Computed values

NaLiS (F-43m) by GGA-PBEsol -> direction-averaged CLTE at 300 K 28.05 10⁻⁶/K, heat capacity C_p at 300 K 70.56 J/(mol K), entropy at 298.15 K 82.89 J/(mol K)
zinc-blende CdSe (F-43m) by PET-OMAD-S (machine-learned potential) -> direction-averaged CLTE at 300 K 3.025 10⁻⁶/K, Grüneisen constant γ at 300 K 0.328, heat capacity C_p at 300 K 48.20 J/(mol K), entropy at 298.15 K 86.66 J/(mol K) [measured: CdSe (P63mc): linear thermal expansion coefficient 3.8 10⁻⁶/K (300 K), heat capacity 48.8 J/(mol K) (300 K), standard entropy 80.3 J/(mol K) (298 K)]